First-principles data

K2Mg(H2P2O7)2·2H2O [P-1], evaluated at temperature T = 300 K | r²SCAN | frequency below which heat is carried in 100 nm grains (50%): 46 cm-1
Y2Ba2O5 [C2/m], point defect v_O, 2a (0, 0, 0) | r2SCAN with HSE06 band edges (remark: further charges may be stable) | zero phonon line (hole capture at charge +1): 2.77 eV | mean phonon energy (hole capture at charge +1): 42 meV
In6AuLa [P4/mmm] | r²SCAN | resistivity times mean free path along worst axis: 37.3 ×10⁻¹⁶ Ω m²
InMgY6 [P4/mmm] | r²SCAN | electrons per atom (filled shells, Y 4d): 2.1 | band centre from the Fermi level (filled shells, Y 4d): -1.01 eV | electrons per atom (filled shells, In 5s): 1.2 | band centre from the Fermi level (filled shells, In 5s): -5.57 eV | electrons per atom (filled shells, In 5p): 2.7 | band centre from the Fermi level (filled shells, In 5p): -1.58 eV
Au3Pt [I4/mmm] | r²SCAN | reflectance (450 nm): 55 % | reflectance (550 nm): 58 % | reflectance (633 nm): 60 % | reflectance (650 nm): 60 %
PdHg (110)/HoMg (110) | r2SCAN+rVV10 | work of separation: 2.74 J/m² | shortest distance across: 2.71 Å | contact potential: 0.709 eV
R-3m Bi2Te3(0001) on Fm-3m Na2Te(111) | r2SCAN+rVV10 | work of separation: 0.24 J/m² | shortest distance across: 3.18 Å
Ni8Si [I4/mmm] | r2SCAN, quasi-harmonic to first order | mean linear thermal expansion at 300 K by r2SCAN: 11.2 10⁻⁶/K | mean linear thermal expansion from 300 to 1000 K by r2SCAN: 12.1 10⁻⁶/K | mean Grüneisen parameter at 300 K by r2SCAN: 2.01 | thermal pressure coefficient at 300 K by r2SCAN: 7.38 MPa/K